Simulation summary

With r2SCAN meta-GGA, we obtain for Hf3O3N2 (space group Cmcm) an average volume of hafnium atoms by Bader partitioning of 10.7 Å3, an average volume of oxygen atoms by Bader partitioning of 15.9 Å3 and an average volume of nitrogen atoms by Bader partitioning of 15.8 Å3.
Calculations on ZrGeO4 (space group I41/a, No. 88) (temperature: 300, mass of: Ge, mass: 28.1) with Boltzmann equation in r2SCAN, with Ge's mass set to 28.1 yield an orientation-averaged phonon thermal conductivity at 300 K from the Boltzmann transport equation using r²SCAN and a modified mass for one element of 12.72 W/m-K, a maximum directional κL at 300 K from the r2SCAN phonon Boltzmann transport equation with one element's mass modified of 13.84 W/m-K, a lattice thermal conductivity along the least conductive direction at 300 K (BTE, r2SCAN, one element's atomic mass modified) of 10.48 W/m-K, a r2SCAN-BTE phonon thermal conductivity anisotropy factor (highest/lowest direction) at 300 K after changing the atomic mass of one element of 1.32, an isotopically pure average lattice thermal conductivity at 300 K (r2SCAN, BTE, one element's mass changed) of 12.93 W/m-K and an average phonon linewidth-to-frequency ratio at 300 K from the r2SCAN Boltzmann transport equation with the mass of one element modified of 1.02 %.